First-principles data

Crystal; Space group; Theory; Result
BaIrIn4; Pmma; DFT-r2SCAN; "density 8.52 g/cm³; energy above competing phases 2 meV/atom; cohesive energy 3.61 eV/atom; states at Fermi level 0.29 per eV per atom"
Sr₂PtSi₃; #69; DFT-r2SCAN; "density 5.45 g/cm³; energy above competing phases -57 meV/atom; cohesive energy 4.70 eV/atom; states at Fermi level 0.35 per eV per atom"
MgZrO₃; #148; DFT-r2SCAN; "density 4.68 g/cm³; energy above competing phases 70 meV/atom; cohesive energy 6.55 eV/atom"
vacancy-ordered double perovskite Cs₂PdBr₆; -; r2SCAN+rVV10; "density 4.80 g/cm³; cohesive energy 2.85 eV/atom"